First-principles data

At the PBEsol level, ScCrC2 (space group Pmmn) (remark: the magnetic order is undecided) shows a magnetic moment of 0.13 μB/atom.

According to HSE06, NaCrTc2O6 (space group Cm) has a magnetic moment of 0.00 μB/atom.

At the r2SCANh level, MgSiN2 (space group Pmc2_1) shows a magnetic moment of 0.00 μB/atom.

According to PBE, Ga2TeSe2 (space group I4_1md) has a magnetic moment of 0.00 μB/atom.

At the PBE level, MgAuGe (space group F-43m) shows a magnetic moment of 0.00 μB/atom.

According to r2SCAN, ThCo3Ni2 (space group P6/mmm) has a magnetic moment of 0.00 μB/atom.

According to r2SCANh, ordered LiBa0.5Sr0.5P (space group P-3m1) has a magnetic moment of 0.00 μB/atom.

At the r2SCAN level, Pd2As (space group P-62m) shows a magnetic moment of 0.00 μB/atom.

According to r2SCAN, ScBe2C2 (space group I4/mmm) has a magnetic moment of 0.00 μB/atom.

At the r2SCAN+rVV10 level, Rb3Au3P2 (space group R-3m) shows a magnetic moment of 0.00 μB/atom.

At the r2SCAN level, NaSbTe2 (space group P63mc) shows a magnetic moment of 0.00 μB/atom.

At the r2SCAN level, Y2Au5In3 (space group R-3m) shows a magnetic moment of 0.00 μB/atom.

At the r2SCAN level, Ti2MoGeC2 (space group P6_3/mmc) shows a magnetic moment of 0.00 μB/atom.

At the r2SCAN level, Sc2TcAu (space group P4/mmm) shows a magnetic moment of 0.00 μB/atom.

According to HSE06, K2Ge2O3 (space group R-3m) has a magnetic moment of 0.00 μB/atom.

At the r2SCAN level, KCuIn2S4 (space group I-4m2) shows a magnetic moment of 0.00 μB/atom.